Ti4C2SbTe in P-6m2 by r2SCAN meta-GGA => Ti 3d PDOS per atom integrated over occupied states 2.9, EF-referenced center of mass of the occupied Ti 3d partial DOS -2.59 eV, C 2p PDOS per atom integrated over occupied states 3.4, EF-referenced center of mass of the occupied C 2p partial DOS -3.53 eV, Sb 5s PDOS per atom integrated over occupied states 1.6, EF-referenced center of mass of the occupied Sb 5s partial DOS -9.98 eV
NbV2W3Mo6 in Cmmm by r2SCAN meta-GGA => Mo 4d PDOS per atom integrated over occupied states 5.2, EF-referenced center of mass of the occupied Mo 4d partial DOS -2.65 eV
LaZrTaIr2 in I-4m2 by r2SCAN meta-GGA => Ta 5d PDOS per atom integrated over occupied states 3.9, EF-referenced center of mass of the occupied Ta 5d partial DOS -2.59 eV, Ir 5d PDOS per atom integrated over occupied states 7.9, EF-referenced center of mass of the occupied Ir 5d partial DOS -3.40 eV
C11H9Cl2NO5 in P-1 by r2SCAN+rVV10 => C 2p PDOS per atom integrated over occupied states 2.5, normalized first moment of the occupied C 2p projected density of states about the VBM -5.71 eV, H 1s PDOS per atom integrated over occupied states 0.5, normalized first moment of the occupied H 1s projected density of states about the VBM -6.98 eV, O 2p PDOS per atom integrated over occupied states 4.7, normalized first moment of the occupied O 2p projected density of states about the VBM -4.15 eV
LaCoSi in P4/nmm by r2SCAN+rVV10 => La 5d PDOS per atom integrated over occupied states 2.4, EF-referenced center of mass of the occupied La 5d partial DOS -2.12 eV, La 4f PDOS per atom integrated over occupied states 0.2, EF-referenced center of mass of the occupied La 4f partial DOS -1.79 eV, Co 3d PDOS per atom integrated over occupied states 7.9, EF-referenced center of mass of the occupied Co 3d partial DOS -2.11 eV
Fr4RuO4 in I4/m by r2SCAN+rVV10 => Ru 4d PDOS per atom integrated over occupied states 6.0, normalized first moment of the occupied Ru 4d projected density of states about the VBM -3.05 eV, O 2p PDOS per atom integrated over occupied states 5.1, normalized first moment of the occupied O 2p projected density of states about the VBM -2.61 eV
Na2EuP4O12 in P4/nbm by r2SCAN meta-GGA => Eu 5d PDOS per atom integrated over occupied states 0.8, normalized first moment of the occupied Eu 5d projected density of states about the VBM -8.59 eV, Eu 4f PDOS per atom integrated over occupied states 7.0, normalized first moment of the occupied Eu 4f projected density of states about the VBM -0.08 eV, P 3p PDOS per atom integrated over occupied states 0.8, normalized first moment of the occupied P 3p projected density of states about the VBM -9.59 eV
Ca2MgZn4In3 in P-4m2 by r2SCAN meta-GGA => Zn 3d PDOS per atom integrated over occupied states 10, EF-referenced center of mass of the occupied Zn 3d partial DOS -7.46 eV, In 5s PDOS per atom integrated over occupied states 1.6, EF-referenced center of mass of the occupied In 5s partial DOS -5.74 eV, In 5p PDOS per atom integrated over occupied states 3.4, EF-referenced center of mass of the occupied In 5p partial DOS -2.28 eV